Calculated properties

Calculations on Mn2Au5 [C2/m] with r²SCAN yield an elastic constant (C46) of -2.9 GPa.
With r²SCAN, we obtain for intermetallic HfZn8 [I4/mmm] (remark: elastically unstable) an elastic constant (C11) of 111 GPa, an elastic constant (C12) of 117 GPa, an elastic constant (C13) of 76.2 GPa, an elastic constant (C33) of 153 GPa, an elastic constant (C44) of 53.9 GPa and an elastic constant (C66) of 40.4 GPa.